DFT results

- IrLi7O6 (space group R3): r2SCAN mean spins with what they induce (Ir) 1.92 μB
- Ga2AgTe3I (space group Cm): r2SCAN+rVV10 electron density of states mass 0.69 m_e, effective density of conduction states at 300 K 1.4e+19 per cm³, distance to the next conduction band 0.24 eV, hole mass 0.56 m_e, hole density of states mass 1.9 m_e, effective density of valence states at 300 K 6.3e+19 per cm³
- CaGa2P2 (space group P63/mmc), at 600 K: r2SCAN frequency below which heat is carried in 100 nm grains (50%) 92 cm-1, frequency below which heat is carried in 100 nm grains (90%) 189 cm-1
- In2V4CN (space group P-3m1), substitutional P on the C site (P_C), 1 in 4: r2SCAN substitution energy 1.07 eV
- Mg2NiTa2O8 (space group C2/c): r2SCAN+U rms displacement at 298 K (Mg, a) 0.086 Å, rms displacement at 298 K (Mg, b) 0.070 Å, rms displacement at 298 K (Mg, c) 0.069 Å, rms displacement at 298 K (Ni, a) 0.072 Å, rms displacement at 298 K (Ni, b) 0.070 Å, rms displacement at 298 K (Ni, c) 0.066 Å
- ZrGeO4 (space group Cmmm), +3% biaxial strain in the (001) plane, other dimensions held: r2SCAN static dielectric constant 30.8
- β-WP2, substitutional Li on the W site (LiW), 25% Li: HSE06 density of states within about 0.4 eV of the Fermi level 0.180 states/eV per atom
- GaCaN (space group P4/nmm): r2SCAN density 4.32 g/cm³, energy above competing phases -12 meV/atom, cohesive energy 4.10 eV/atom, states at Fermi level 0.14 per eV per atom [measured: GaCaN (phase not stated): density 4.268 g/cm³ (tetragonal, X-ray density)]
- Ga2O3 (space group R-3), at 9 GPa: HSE06+BSE refractive index at 589 nm with excitons 1.992 [measured: Ga2O3 (C2/m) at ambient pressure: refractive index 1.93]
- BeGeBr4 (space group Cmcm): r2SCAN+rVV10 energy above hull 60 meV/atom, cohesive energy 3.10 eV/atom, density 3.89 g/cm³
- KPuO(PO4) (space group C2/c): r2SCAN+U sizes of spin moments (with spin-orbit coupling, Pu) 3.30 μB, net spin moment (with spin-orbit coupling) 3.85 μB per formula unit
- Ag2TeS3 (space group Cc), antisite Te on the Ag sublattice (TeAg), site 4a at 0.0 0.28 0.46, in the growth that favours it most: r2SCAN with HSE06 band edges (remark: further charges may be stable) formation energy with Fermi level in mid gap 1.24 eV